Crystal, Symmetry, Case, Method, Result
Fm-3m Rb₂PbCl₆(110)/F-43m GaAs(110) interface, -, -, r²SCAN+rVV10 with HSE06 band edges, valence-band offset (Rb₂PbCl₆ minus GaAs) -2.35 eV; conduction-band offset (Rb₂PbCl₆ minus GaAs) -1.38 eV
YPd2GeSi, I4mm, "(101) surface, ending in Y over Pd", r²SCAN, E_vac − EF 2.59 eV